Simulation summary

Compound  Symmetry  Case  Functional  Result
dolomite-type CaSnB$_{2}$O$_{6}$  -  Sb on the Sn site (Sb$_{Sn}$), growth conditions giving the lowest defect formation energy  r2SCAN with HSE06 band edges  formation energy at the VBM for charge state +1 -3.07 eV; formation energy at the VBM for charge state -1 5.03 eV
trigonal ordered Ba$_{0.5}$Ca$_{0.5}$AuZn  #164  -  DFT (r2SCAN)  bare intraband plasma frequency ħω_p 4.54 eV; minimum unscreened plasma energy over polarizations 2.18 eV; lowest plasmon excitation energy 7.96 eV; localised surface plasmon Q factor (−ε$_{1}$/ε$_{2}$) for 633 nm light 0.47; solar absorptivity of the opaque material 36 %; daylight transmission at 10 nm thickness 33 %